{"compound": "TlLaI", "space_group": "R-3m, rhombohedral", "method": "r²SCAN+rVV10", "average Bader volume of Tl [Å³]": 32.8, "average Bader volume of La [Å³]": 25.0, "average Bader volume of I [Å³]": 52.1}
{"compound": "Mn2PS6", "space_group": "P-31m", "method": "r²SCAN+rVV10", "effective mass of electrons in the (001) plane [m_0]": 0.88, "electron effective mass along c [m_0]": 2.7}
{"compound": "ZnBeS2", "space_group": "I-42d", "method": "DFT-r2SCAN", "bulk modulus divided by modulus of rigidity": 1.75, "longitudinal wave speed c_L [km s⁻¹]": 6.71, "S-wave velocity V_S [km s⁻¹]": 3.83, "mean sound velocity v_m [km s⁻¹]": 4.25, "θ_D [K]": 494, "κ_L,min [W/(m·K)]": 1.2}
{"compound": "Ta₂InC", "space_group": "R3m, rhombohedral", "method": "PET-OMat-S (machine-learned potential)", "cell volume per atom [Å³/atom]": 15.8}
{"compound": "ordered Sc₀.₅In₀.₅N", "space_group": "Pmn2₁, orthorhombic", "method": "DFT-PBEsol", "speed of sound (shear waves, polycrystal) [km s⁻¹]": 2.952, "θ_D^el [K]": 402.8}
{"compound": "MgBeSn₂P₄ (112)", "space_group": "I-4, tetragonal", "system": "outermost layer P (out of 3 P), subsurface P, from the bulk band edges", "method": "DFT-r2SCAN", "VBM depth below vacuum [eV]": 5.50}
{"compound": "FeCo2Ni2", "space_group": "R3m", "system": "(11-20) surface, 3.7 Å film", "method": "DFT-r2SCAN", "surface energy γ [J/m2]": 2.44}
{"compound": "InAsS", "space_group": "P2₁/m, monoclinic", "system": "CB electrons", "method": "r²SCAN + spin-orbit coupling", "remark": "The undoped crystal's own electrons and holes change the coefficient by 10 μV/K or more up to 10²⁰ per cm³ at 300 K, up to 10²⁰ at 600 K and up to 10²¹ at 900 K, and the second set's often at heavier doping and lower temperature too. Those values hang on the overlap, and on giving electrons and holes the same relaxation time. r2SCAN can close a real gap. HSE06 gives these bands no gap", "thermopower at 600 K for a doping level of 1e+20 cm⁻³ [μV/K]": -26, "thermopower at 600 K for a doping level of 1e+21 cm⁻³ [μV/K]": -75}